Al4FeHf3 (space group P4/mmm) | PBEsol | unit cell volume: 131.7 Å³ | number of formula units Z: 1 | volume per atom: 16.46 Å³
ZrPt (space group Cmcm) | vdW-DF2 | unit cell volume: 167.0 Å³ | number of formula units Z: 4 | volume per atom: 20.88 Å³
LaN3PaTi (space group Imm2) | r2SCAN | unit cell volume: 175.7 Å³ | number of atoms in the cell: 12
MoNiSi (space group F-43m) | PBE | unit cell volume: 175.7 Å³ | number of formula units Z: 4
RuTaO4 (space group P-421m) | r2SCAN | unit cell volume: 133.8 Å³ | number of formula units Z: 2 | volume per atom: 11.15 Å³
CoMn2Ni2Pt (space group P4mm) | PET-OMat-S (machine-learned potential) | unit cell volume (Z = 1): 75.01 Å³
BaCuSe3Y (space group Cmcm) | r2SCAN | unit cell volume (24 atoms): 622.8 Å³
Rb2KInF6 (space group P21/c) | r2SCAN | unit cell volume (Z = 2): 375.2 Å³
Cd4Se5Sn (space group I4/mmm) | PET-OMat-S (machine-learned potential) | unit cell volume: 490.0 Å³ | number of atoms in the cell: 20 | volume per atom: 24.50 Å³
PtTe2Ti (space group P3m1) | r2SCAN+rVV10 | unit cell volume (4 atoms): 104.1 Å³
Mg2CdAs2 (space group Cm) | r2SCAN+rVV10 | unit cell volume: 433.4 Å³ | number of atoms in the cell: 20
CoPt2Zn (space group Cmmm) | r2SCAN | unit cell volume (Z = 2): 110.5 Å³
CaMgP2Se6 (space group R3) | r2SCAN+rVV10 | unit cell volume (hexagonal axes, 30 atoms): 762.3 Å³
Ba2S2Se2V (space group I4/mmm) | PBEsol | unit cell volume: 346.3 Å³ | number of formula units Z: 2 | volume per atom: 24.74 Å³
Ni2MnGa (space group C2/m) | r2SCAN | unit cell volume: 478.8 Å³ | number of formula units Z: 10
NiO3V (space group P-1) | r2SCAN+U | unit cell volume (20 atoms): 196.6 Å³
SrCuTe2 (space group P21/c) | r2SCAN | unit cell volume (Z = 4): 447.5 Å³ | volume per atom: 27.97 Å³
cerium dioxide (CeO2) (space group I41/amd) | r2SCAN | unit cell volume: 215.4 Å³ | number of atoms in the cell: 12 | volume per atom: 17.95 Å³
SnZr (space group P4/mmm) | BEEF-vdW | unit cell volume: 45.34 Å³ | number of formula units Z: 1 | volume per atom: 22.67 Å³
Ta4SeS (space group P4mm) | r2SCAN+rVV10 | unit cell volume: 107.4 Å³ | number of formula units Z: 1
AgAuS (space group Cmcm) | LDA | unit cell volume: 221.7 Å³ | number of atoms in the cell: 12
Y2C (space group R-3m) | PBE | unit cell volume (hexagonal axes, 9 atoms): 207.2 Å³ | volume per atom: 23.02 Å³
sodium tantalum oxide (NaTaO3) (space group Amm2) | SevenNet-l3i5 (machine-learned potential) | unit cell volume: 126.6 Å³ | number of atoms in the cell: 10
Pt8W (space group I4/mmm) | r2SCAN | unit cell volume: 274.9 Å³ | number of atoms in the cell: 18